DFT results

Q: What does DFT (r2SCAN) give for Zr3O (R-3c)?
A: The ratio of the second-greatest to the greatest of the three principal plasma energies is 0.65, the share of sunlight that a flat surface absorbs is 45 %, the transmittance of daylight through a film 10 nm thick is 22 %, the plasmonic quality −ε1/ε2 at 633 nm is 0.00, the reflectance at 633 nm is 54 % and the contrast of the reflectance between polarisations at 633 nm is 10 points.